Computed values

BiGa2La8 in C2/m | DFT (r2SCAN) | unscreened plasma energy of the conduction electrons: 2.19 eV | lowest unscreened intraband plasma energy over electric-field directions: 1.94 eV | lowest plasmon energy ħω_pl: 10.31 eV | localized surface plasmon resonance quality factor −ε1/ε2 at 633 nm: 0.33 | absorptance averaged over the solar spectrum in the opaque limit: 37 % | daylight transmission at 10 nm thickness: 21 %
Al2Zr5Hf in Pbam | DFT (r2SCAN) | unscreened plasma energy of the conduction electrons: 3.44 eV | lowest plasmon energy ħω_pl: 16.28 eV | absorptance averaged over the solar spectrum in the opaque limit: 38 % | daylight transmission at 10 nm thickness: 18 % | hyperbolic bandwidth: 0.00 eV | ⟨ε2^inter⟩ (800–2500 nm): 50
Sn2In6Mg in P-3m1 | DFT (r2SCAN) | unscreened plasma energy of the conduction electrons: 5.80 eV | lowest unscreened intraband plasma energy over electric-field directions: 3.79 eV | lowest plasmon energy ħω_pl: 11.60 eV | localized surface plasmon resonance quality factor −ε1/ε2 at 633 nm: 1.9 | absorptance averaged over the solar spectrum in the opaque limit: 13 % | daylight transmission at 10 nm thickness: 12 %
AlZn2RhSc4 in R-3m | DFT (r2SCAN) | unscreened plasma energy of the conduction electrons: 3.37 eV | lowest unscreened intraband plasma energy over electric-field directions: 3.20 eV | lowest plasmon energy ħω_pl: 13.46 eV | localized surface plasmon resonance quality factor −ε1/ε2 at 633 nm: 0.08 | absorptance averaged over the solar spectrum in the opaque limit: 45 % | daylight transmission at 10 nm thickness: 30 %
ScIrAl5 in P4/mmm | DFT (r2SCAN) | unscreened plasma energy of the conduction electrons: 4.70 eV | lowest unscreened intraband plasma energy over electric-field directions: 3.65 eV | lowest plasmon energy ħω_pl: 16.79 eV | absorptance averaged over the solar spectrum in the opaque limit: 44 % | daylight transmission at 10 nm thickness: 22 % | hyperbolic bandwidth: 0.00 eV
Ta2MoPd in P4/mmm | DFT (r2SCAN) | unscreened plasma energy of the conduction electrons: 5.37 eV | lowest unscreened intraband plasma energy over electric-field directions: 5.08 eV | lowest plasmon energy ħω_pl: 15.68 eV | absorptance averaged over the solar spectrum in the opaque limit: 41 % | daylight transmission at 10 nm thickness: 16 % | hyperbolic bandwidth: 0.00 eV
CuSc3Ge3 in C2/m | DFT (r2SCAN) | unscreened plasma energy of the conduction electrons: 2.07 eV | lowest unscreened intraband plasma energy over electric-field directions: 1.73 eV | lowest plasmon energy ħω_pl: 15.98 eV | absorptance averaged over the solar spectrum in the opaque limit: 49 % | daylight transmission at 10 nm thickness: 26 % | hyperbolic bandwidth: 0.00 eV
Bi2Au2Ba in P21/m | r²SCAN+rVV10 | unscreened plasma energy of the conduction electrons: 3.64 eV | lowest unscreened intraband plasma energy over electric-field directions: 1.68 eV | lowest plasmon energy ħω_pl: 10.73 eV | absorptance averaged over the solar spectrum in the opaque limit: 46 % | daylight transmission at 10 nm thickness: 27 % | hyperbolic bandwidth: 0.00 eV